DFT results

[r²SCAN] Ti3GaC (Cmmm): field gradient Vzz (Ga) = 3.84 ×10²¹ V/m², field gradient's asymmetry (Ga) = 0.16, quadrupole coupling size (Ga) = 15.9 MHz, highest NQR line (Ga) = 7.98 MHz, field gradient Vzz (C) = -0.39 ×10²¹ V/m², field gradient's asymmetry (C) = 0.86
[r2SCAN+rVV10] monoclinic Na3LiPa2Se6 (C2/m): field gradient Vzz (Li) = 0.016 ×10²¹ V/m², field gradient's asymmetry (Li) = 0.17, quadrupole coupling size (Li) = 0.015 MHz, highest NQR line (Li) = 0.008 MHz
[r²SCAN] orthorhombic CaSn4 (Imma): field gradient Vzz (Ca) = 1.03 ×10²¹ V/m², field gradient's asymmetry (Ca) = 0.58, quadrupole coupling size (Ca) = 1.02 MHz, highest NQR line (Ca) = 0.210 MHz
[r²SCAN] orthorhombic Sr2Au3Bi (Fmmm): field gradient Vzz (Bi) = -41.1 ×10²¹ V/m², field gradient's asymmetry (Bi) = 0.01, quadrupole coupling size (Bi) = 419 MHz, highest NQR line (Bi) = 69.8 MHz
[r²SCAN] BaCu2Ga2 (I4/mmm): field gradient Vzz (Ba) = -9.87 ×10²¹ V/m², field gradient's asymmetry (Ba) = 0.00, quadrupole coupling size (Ba) = 56.3 MHz, highest NQR line (Ba) = 28.2 MHz, field gradient Vzz (Cu) = 2.08 ×10²¹ V/m², field gradient's asymmetry (Cu) = 0.00
[r²SCAN] monoclinic Mg16ZnAl12 (Cm): field gradient Vzz (Zn) = 2.07 ×10²¹ V/m², field gradient's asymmetry (Zn) = 0.93, quadrupole coupling size (Zn) = 6.11 MHz, highest NQR line (Zn) = 1.63 MHz
[r²SCAN] LaNiGa11 (C2/m): field gradient Vzz (La) = 8.38 ×10²¹ V/m², field gradient's asymmetry (La) = 0.61, quadrupole coupling size (La) = 41.7 MHz, highest NQR line (La) = 8.59 MHz, field gradient Vzz (Ni) = -1.46 ×10²¹ V/m², field gradient's asymmetry (Ni) = 0.51
[r²SCAN] orthorhombic Y3Au2In2 (Cmmm): field gradient Vzz (In) = -8.06 ×10²¹ V/m², field gradient's asymmetry (In) = 0.83, quadrupole coupling size (In) = 150 MHz, highest NQR line (In) = 23.6 MHz
[r²SCAN] monoclinic K2PtH2F8 (P21/c): field gradient Vzz (K) = -1.30 ×10²¹ V/m², field gradient's asymmetry (K) = 0.31, quadrupole coupling size (K) = 1.89 MHz, highest NQR line (K) = 0.960 MHz, field gradient Vzz (H) = 3.21 ×10²¹ V/m², field gradient's asymmetry (H) = 0.02
[r2SCAN+rVV10] (NH4)2SnCl6 (Fm-3m): field gradient Vzz (Cl) = 15.9 ×10²¹ V/m², field gradient's asymmetry (Cl) = 0.00, quadrupole coupling size (Cl) = 31.4 MHz, highest NQR line (Cl) = 15.7 MHz
[r2SCAN+rVV10] rhombohedral Ag4Bi3GeTe8 (R-3m): field gradient Vzz (Bi) = 2.20 ×10²¹ V/m², field gradient's asymmetry (Bi) = 0.18, quadrupole coupling size (Bi) = 22.4 MHz, highest NQR line (Bi) = 3.73 MHz, field gradient Vzz (Ge) = -0.42 ×10²¹ V/m², field gradient's asymmetry (Ge) = 0.00
[r²SCAN] tetragonal TiNiGe2 (P4/nmm): field gradient Vzz (Ti) = -1.04 ×10²¹ V/m², field gradient's asymmetry (Ti) = 0.00, quadrupole coupling size (Ti) = 6.23 MHz, highest NQR line (Ti) = 1.33 MHz, field gradient Vzz (Ni) = -0.28 ×10²¹ V/m², field gradient's asymmetry (Ni) = 0.00
[r²SCAN] Y6ReO12 (R-3): field gradient Vzz (Y) = -13.2 ×10²¹ V/m², field gradient's asymmetry (Y) = 0.39, field gradient Vzz (Re) = -20.3 ×10²¹ V/m², field gradient's asymmetry (Re) = 0.00, quadrupole coupling size (Re) = 952 MHz, highest NQR line (Re) = 286 MHz
[r²SCAN] Ca6Au5Sb (Immm): field gradient Vzz (Sb) = -2.99 ×10²¹ V/m², quadrupole coupling size (Sb) = 39.3 MHz, highest NQR line (Sb) = 11.7 MHz
[r²SCAN] monoclinic Ba2RhOF6 (Cc): field gradient Vzz (Rh) = 12.2 ×10²¹ V/m², field gradient's asymmetry (Rh) = 0.66, field gradient Vzz (O) = -7.94 ×10²¹ V/m², field gradient's asymmetry (O) = 0.42, quadrupole coupling size (O) = 4.92 MHz, highest NQR line (O) = 1.43 MHz
[r²SCAN] monoclinic CuNiTe4 (C2/m): field gradient Vzz (Cu) = -1.87 ×10²¹ V/m², field gradient's asymmetry (Cu) = 0.20, quadrupole coupling size (Cu) = 9.95 MHz, highest NQR line (Cu) = 5.01 MHz, field gradient Vzz (Ni) = -0.51 ×10²¹ V/m², field gradient's asymmetry (Ni) = 0.02